First-principles data

At the RPBE level, the (111) surface of HgPb26 in Fm-3m shows a nitrogen adsorption energy calculated with the RPBE functional of 2.05 eV.